First-principles data

compound; space group; method; remark; result
delafossite silver aluminate; R-3m; LDA; -; "unit-cell volume (hexagonal axes) 128.1 Å³; number of atoms in the cell 12; volume per atom 10.68 Å³"
TiVSi; I4/mmm; r2SCAN; -; "unit-cell volume (12 atoms) 172.7 Å³; volume per atom 14.39 Å³"
Tl2TiO5; Pnma; r2SCAN; -; "unit-cell volume 411.8 Å³; number of atoms in the cell 32"
Ca4HfO6; R-3c; SevenNet-0 (machine-learned potential); -; "unit-cell volume (hexagonal axes) 924.8 Å³; number of atoms in the cell 66; volume per atom 14.01 Å³"
ThNi2Ge2; I4/mmm; r2SCAN; -; unit-cell volume (Z = 2) 167.5 Å³
CsRbH4As2; Pm; MACE-MPA-0+D3(BJ) (machine-learned potential); -; unit-cell volume (8 atoms) 191.7 Å³
TlHfS2F; P21/m; PBEsol; -; "unit-cell volume 230.3 Å³; number of atoms in the cell 10"
β-lutetium pyrosilicate; -; r2SCAN+rVV10; -; "unit-cell volume 273.6 Å³; number of atoms in the cell 22"
La2Ni2AsP; P-6m2; HISS; -; "unit-cell volume 117.5 Å³; number of formula units Z 1"
rutile TiO2; P42/mnm; SevenNet-0 (machine-learned potential); -; "unit-cell volume 64.21 Å³; number of atoms in the cell 6"
magnesium oxide; Cmc21; PET-OMAD-S (machine-learned potential); -; "unit-cell volume 95.18 Å³; number of formula units Z 4"
PuZn2; Fd-3m; PBEsol; -; "unit-cell volume 424.5 Å³; number of formula units Z 8"
AlSbO4; Pnc2; PBEsol; -; unit-cell volume (12 atoms) 122.0 Å³
IrAlO4; I41md; LDA; -; unit-cell volume (24 atoms) 228.6 Å³
Ti2TaVGe2Si6; C2; PET-OMat-S (machine-learned potential); -; "unit-cell volume (24 atoms) 346.2 Å³; volume per atom 14.43 Å³"
ScMoOs2B2; P-62m; r2SCAN; -; "unit-cell volume 217.6 Å³; number of formula units Z 3"
fluorite-type lutetium dihydride; -; PBEsol; -; "unit-cell volume 122.2 Å³; number of formula units Z 4; volume per atom 10.19 Å³"
EuAgBi; Pnma; r2SCAN; -; "unit-cell volume (Z = 4) 335.4 Å³; volume per atom 27.95 Å³"
rock-salt SnSe; Fm-3m; r2SCAN+rVV10; -; unit-cell volume (Z = 4) 214.2 Å³
Pb3ZrTi2O9; Pmm2; PBEsol; -; "unit-cell volume 199.6 Å³; number of atoms in the cell 15"
CaCoPd2Ga4; R-3m; SevenNet-0 (machine-learned potential); -; "unit-cell volume (hexagonal axes) 409.8 Å³; number of formula units Z 3; volume per atom 17.08 Å³"
NaU2Hf4P7; P-6m2; r2SCAN; -; "unit-cell volume (14 atoms) 281.7 Å³; volume per atom 20.12 Å³"
MnFe2SiGe; Pm; PBEsol; -; "unit-cell volume (20 atoms) 245.6 Å³; volume per atom 12.28 Å³"
Fe7Ir; Im-3m; r2SCAN; -; unit-cell volume (16 atoms) 195.7 Å³
CdZnHf4O10; Amm2; PBEsol; -; "unit-cell volume 437.9 Å³; number of formula units Z 2"
rock-salt tin antimonide; -; PBE; -; "unit-cell volume 237.9 Å³; number of formula units Z 4; volume per atom 29.74 Å³"
Pb4SSe2Te; Pmm2; GFN1-xTB (tight binding); -; "unit-cell volume 218.3 Å³; number of atoms in the cell 8"
TiPt2Cu; I4/mmm; r2SCAN; -; "unit-cell volume 113.8 Å³; number of formula units Z 2"
β′-molybdenum trioxide; -; r2SCAN+U; -; unit-cell volume (Z = 8) 427.8 Å³
Ta2GeSi3; P4mm; r2SCAN; -; "unit-cell volume 89.40 Å³; number of atoms in the cell 6"
ThSb; Pm-3m; PBEsol+SOC; -; "unit-cell volume (Z = 1) 55.16 Å³; volume per atom 27.58 Å³"
ZrTi2V6; C2/m; r2SCAN; doubtful: the cell may not be fully relaxed; "unit-cell volume 272.2 Å³; number of formula units Z 2"